DFT results

* SrMgGaGe2 in I-4m2: DFT-r2SCAN reflectance (450 nm) 55 %, reflectance (550 nm) 54 %, reflectance (633 nm) 48 %, reflectance (650 nm) 47 %
* MoCr2Rh5 in I4/mmm: DFT-r2SCAN reflectance (450 nm) 67 %, reflectance (550 nm) 71 %, reflectance (633 nm) 72 %, reflectance (650 nm) 72 %
* SiBiP in Cc: r2SCAN+rVV10 reflectance (450 nm) 43 %, reflectance (550 nm) 36 %, reflectance (633 nm) 30 %, reflectance (650 nm) 29 %
* Y4Ni4Al in C2/m: DFT-r2SCAN reflectance (450 nm) 54 %, reflectance (550 nm) 56 %, reflectance (633 nm) 57 %, reflectance (650 nm) 57 %
* MoPd6Cu in P4/mmm: DFT-r2SCAN reflectance (450 nm) 69 %, reflectance (550 nm) 72 %, reflectance (633 nm) 72 %, reflectance (650 nm) 72 %
* ZrRhSi in P2_1/m: DFT-r2SCAN reflectance (450 nm) 51 %, reflectance (550 nm) 52 %, reflectance (633 nm) 52 %, reflectance (650 nm) 52 %
* CaAgSn2 in I4/mmm: DFT-r2SCAN reflectance (450 nm) 74 %, reflectance (550 nm) 73 %, reflectance (633 nm) 76 %, reflectance (650 nm) 76 %